When Al2SeS (space group P-6m2) is calculated with DFT (LDA), the unit-cell volume (8 atoms) is 179.0 Å³.